Simulation summary

r2SCAN+U gives BaCuFeF7 [Cc, monoclinic] an electric field gradient Vzz at Ba of -7.39 ×10²¹ V/m², a Ba quadrupolar asymmetry parameter ηQ of 0.35, a magnitude of e²qQ/h at the Ba site of 42.2 MHz, a highest ν_NQR(Ba) of 21.5 MHz, an electric field gradient Vzz at Cu of 27.1 ×10²¹ V/m² and a Cu quadrupolar asymmetry parameter ηQ of 0.29.
r2SCAN shifted to the HSE06 gap predicts that K3CeF7 [Cm] has a direct absorption onset at α = 1 μm⁻¹ of 5.19 eV, a theoretical optical absorption onset relative to Eg of 0.02 eV, a direct absorption onset at α = 10 μm⁻¹ of 5.34 eV, a direct absorption coefficient at 589 nm of 0.00 per μm and a maximum theoretical PV efficiency for a 0.5-micrometer-thick absorber (direct absorption only) of 0.0 %.
GGA-PBEsol gives BaTl2Se4 [Cccm, orthorhombic] a bulk modulus of 28 GPa.
r2SCAN meta-GGA predicts that Cu2ZnSnS4 [P-42c, tetragonal] has a u_rms of Cu along c at 298 K of 0.123 Å, an rms vibrational amplitude of copper in a direction perpendicular to c at 298 K of 0.124 Å, a u_rms of Zn along c at 298 K of 0.107 Å, an rms vibrational amplitude of zinc in a direction perpendicular to c at 298 K of 0.107 Å, a u_rms of Sn along c at 298 K of 0.090 Å and an rms vibrational amplitude of tin in a direction perpendicular to c at 298 K of 0.091 Å.
r2SCAN meta-GGA gives HfTa3Si2 [Fmm2] a D(EF) with spin-orbit interaction of 0.56 per eV per atom and a spin-orbit-corrected cohesive energy E_coh of 6.97 eV per atom.
r2SCAN with spin–orbit coupling gives BaAg2SiTe3Se [P1, triclinic] (remark: The undoped crystal's own electrons and holes change the coefficient by 10 μV/K or more up to 10¹⁹ per cm³ at 600 K and up to 10¹⁹ at 900 K, and the second set's often at heavier doping and lower temperature too. Those values hang on the gap, and on giving electrons and holes the same relaxation time. r2SCAN usually makes a gap too narrow. HSE06 gives these bands a gap of 0.55 eV) a Seebeck coefficient at zero doping and T = 300 K of 48 uV/K, a Seebeck coefficient at zero doping and T = 600 K of 30 uV/K and a Seebeck coefficient at zero doping and T = 900 K of 24 uV/K.
DD-RSH-CAM predicts that Cu_Zn in Rb2ZnH4 [Pnma, orthorhombic] has a charge-state transition level (+/0) referenced to the VBM of 3.05 eV, a charge-state transition level (+/0) under the CBM of 3.83 eV, a charge-state transition level (0/-) referenced to the VBM of 4.32 eV and a charge-state transition level (0/-) under the CBM of 2.55 eV.
HSE06 with r2SCAN's spin-orbit shift gives a vertical InSe/SnS2 heterostructure of monolayers a theoretical Eg(SnS2) of 2.457 eV and a theoretical Eg(InSe) of 2.388 eV.
GGA-PBEsol predicts that RbSrCO3F [P-6m2, hexagonal] ((10-10) plane strained biaxially by +2%) has a minimum optical phonon frequency ω_min at the Γ point (imaginary modes negative) of 73.96 1/cm, an orientationally averaged electronic relative permittivity εr,∞ of 2.419 and a static refractive index n(0) averaged over directions of 1.555.
r2SCAN meta-GGA gives ScCoAl [Pnma] a nearest-neighbour bond length d(Co–Al) of 2.47 Å and a nearest-neighbour bond length d(Sc–Co) of 2.70 Å.
r2SCAN meta-GGA gives MnInTiS3 [Cmcm, orthorhombic] a stiffness coefficient c11 of 80.9 GPa, a stiffness coefficient c12 of 17.0 GPa, a stiffness coefficient c13 of 5.9 GPa, a stiffness coefficient c22 of 52.6 GPa, a stiffness coefficient c23 of 15.9 GPa and a stiffness coefficient c33 of 140 GPa.
HSE06 hybrid DFT gives Rb4GeSe4 [P42/nmc, tetragonal] a theoretical band gap Eg of 2.85 eV.
r2SCAN meta-GGA predicts that SrCd2P2 [P-3m1] (at 300 K) has an ω at 50% κph accumulation (100 nm grains) of 62 1/cm and an ω at 90% κph accumulation (100 nm grains) of 122 1/cm.
r2SCAN meta-GGA predicts that Dy3Sc2Se7 [C2/m] has an E_form of -2.09 eV per atom.
r2SCAN meta-GGA predicts that V_Rh (q = 0) in cubic CuRh2O4 (28 atoms/cell) has a mean density of states in a window of roughly ±0.4 eV centred on EF of 0.654 states/eV per atom, a spin polarization P close to the Fermi level of -30.72 %, a total magnetic moment per cell of 4.99 μ_B and a maximum spin magnetic moment on a single atom of 0.428 μ_B.
r2SCAN+U predicts that MoO(OH) [P21/m, monoclinic] has an E_form of -1.63 eV per atom.